With DFT-r2SCAN, we obtain for Cu2NiSn3S8 in No. 166 a field gradient Vzz (Cu) of 0.50 ×10²¹ V/m², a field gradient's asymmetry (Cu) of 0.24, a quadrupole coupling size (Cu) of 2.65 MHz, a highest NQR line (Cu) of 1.34 MHz, a field gradient Vzz (Ni) of -0.20 ×10²¹ V/m² and a field gradient's asymmetry (Ni) of 0.13.
With r²SCAN+U, we obtain for Ba2NdMoO6 in No. 12 a field gradient Vzz (Ba) of -5.98 ×10²¹ V/m², a field gradient's asymmetry (Ba) of 0.85, a quadrupole coupling size (Ba) of 34.1 MHz, a highest NQR line (Ba) of 19.0 MHz, a field gradient Vzz (Mo) of 7.09 ×10²¹ V/m² and a field gradient's asymmetry (Mo) of 0.18.
Calculations on Cu2GaAlO2(AsO4)2 in No. 4 with r²SCAN+U yield a field gradient Vzz (Ga) of -2.71 ×10²¹ V/m², a field gradient's asymmetry (Ga) of 0.94, a quadrupole coupling size (Ga) of 11.2 MHz, a highest NQR line (Ga) of 6.37 MHz, a field gradient Vzz (Al) of -0.97 ×10²¹ V/m² and a field gradient's asymmetry (Al) of 0.87.
With DFT-r2SCAN, we obtain for ScCu5Al2 in No. 123 a field gradient Vzz (Sc) of -1.29 ×10²¹ V/m², a field gradient's asymmetry (Sc) of 0.00, a quadrupole coupling size (Sc) of 6.88 MHz and a highest NQR line (Sc) of 1.47 MHz.
Calculations on FeNi3Ga2 in No. 164 with DFT-r2SCAN yield a field gradient Vzz (Fe) of -0.43 ×10²¹ V/m², a field gradient's asymmetry (Fe) of 0.00, a field gradient Vzz (Ga) of 1.33 ×10²¹ V/m², a field gradient's asymmetry (Ga) of 0.00, a quadrupole coupling size (Ga) of 5.51 MHz and a highest NQR line (Ga) of 2.76 MHz.
With DFT-r2SCAN, we obtain for LuSn2 in No. 63 a field gradient Vzz (Lu) of -0.51 ×10²¹ V/m², a field gradient's asymmetry (Lu) of 0.47, a quadrupole coupling size (Lu) of 43.3 MHz and a highest NQR line (Lu) of 9.06 MHz.
Calculations on Mg3ZnIn in No. 12 with DFT-r2SCAN yield a field gradient Vzz (Zn) of 1.07 ×10²¹ V/m², a field gradient's asymmetry (Zn) of 0.56, a quadrupole coupling size (Zn) of 3.17 MHz, a highest NQR line (Zn) of 0.901 MHz, a field gradient Vzz (In) of 5.44 ×10²¹ V/m² and a field gradient's asymmetry (In) of 0.20.
With DFT-r2SCAN, we obtain for VNi4Ga3 in No. 123 a field gradient Vzz (V) of 1.86 ×10²¹ V/m², a field gradient's asymmetry (V) of 0.00, a quadrupole coupling size (V) of 2.34 MHz and a highest NQR line (V) of 0.502 MHz.
With DFT-r2SCAN, we obtain for SrPdZnSb2 in No. 129 a field gradient Vzz (Sr) of 3.10 ×10²¹ V/m², a field gradient's asymmetry (Sr) of 0.00, a quadrupole coupling size (Sr) of 22.8 MHz, a highest NQR line (Sr) of 3.81 MHz, a field gradient Vzz (Pd) of -4.52 ×10²¹ V/m² and a field gradient's asymmetry (Pd) of 0.00.
With r²SCAN+rVV10, we obtain for Na2InCl5 in Cmcm a field gradient Vzz (Na) of 0.64 ×10²¹ V/m², a field gradient's asymmetry (Na) of 0.11, a quadrupole coupling size (Na) of 1.61 MHz, a highest NQR line (Na) of 0.804 MHz, a field gradient Vzz (In) of 15.2 ×10²¹ V/m² and a field gradient's asymmetry (In) of 0.09.
Calculations on InUI6 in No. 12 with r²SCAN+rVV10 yield a field gradient Vzz (In) of 6.22 ×10²¹ V/m², a field gradient's asymmetry (In) of 0.20, a quadrupole coupling size (In) of 116 MHz and a highest NQR line (In) of 19.3 MHz.
Calculations on Pb2Cd3(SeO3)4I2 in P2/c with DFT-r2SCAN yield a field gradient Vzz (Pb) of -9.65 ×10²¹ V/m², a field gradient's asymmetry (Pb) of 0.44, a field gradient Vzz (I) of -6.69 ×10²¹ V/m², a field gradient's asymmetry (I) of 0.69, a quadrupole coupling size (I) of 111 MHz and a highest NQR line (I) of 31.0 MHz.